DFT results

As2KNaPb2 [P3m1, trigonal]
functional: r2SCAN+rVV10
average Bader volume of K: 23.0 Å³
average Bader volume of Na: 10.3 Å³
average Bader volume of Pb: 37.7 Å³
average Bader volume of As: 36.1 Å³

Au2Ga2HfSc [P-6m2, hexagonal]
functional: DFT-r2SCAN
N(EF) including spin-orbit coupling: 0.47 per eV per atom

FORh [Pmmn, orthorhombic]
functional: r2SCAN+rVV10
mean atomic volume: 11 Å^3/atom

C12H17NO4S [P21, monoclinic]
functional: r2SCAN+rVV10
rate of change of the band gap with pressure: 39.6 meV/GPa
calculated volume deformation potential of the band gap aV: -0.42 eV
calculated hydrostatic deformation potential of the lowest direct gap (dE/d ln V): -0.67 eV
K: 10.7 GPa

amorphous In46Ga27Zn27 oxide
functional: r2SCAN+rVV10
remark: a learned potential made the glass; this method failed its lab check; its conductivities tend to be low
100 K thermal conductivity by the Allen-Feldman (AF) method: 0.459 W/mK
150 K thermal conductivity by the Allen-Feldman (AF) method: 0.597 W/mK
200 K thermal conductivity by the Allen-Feldman (AF) method: 0.689 W/mK
250 K thermal conductivity by the Allen-Feldman (AF) method: 0.752 W/mK
400 K thermal conductivity by the Allen-Feldman (AF) method: 0.846 W/mK
500 K thermal conductivity by the Allen-Feldman (AF) method: 0.874 W/mK

Fe2Ni8In [C2/m]
functional: DFT-r2SCAN
mean Bader charge on iron atoms: 0.46 e
mean Bader charge on nickel atoms: -0.17 e
mean Bader charge on indium atoms: 0.48 e

NiO6TiY2 [P21/c, monoclinic]
functional: DFT-HSE06
high-frequency relative permittivity: 4.62
real part of the refractive index: 2.15
birefringence magnitude: 0.047
sub-gap reflectivity R: 0.133
electronic polarisability: 14.7 Å³ per formula unit

Al3GaP7Sc3 [R3m, rhombohedral]
functional: DFT-HSE06
calculated smallest valence-to-conduction band gap at the same k-point: 2.237 eV